At the r²SCAN+U level, monoclinic MnH2Se2O8 in No. 14 shows an E_above_hull of 30 meV per atom and a mass per unit volume of 3.39 g/cc.
At the DFT (r2SCAN) level, trigonal BiBaSbO6 in No. 163 shows an E_above_hull of 3 meV per atom, a cohesive energy Ec of 4.44 eV atom⁻¹, a mass per unit volume of 6.25 g/cc and a formation enthalpy with spin-orbit coupling of -1.728 eV atom⁻¹.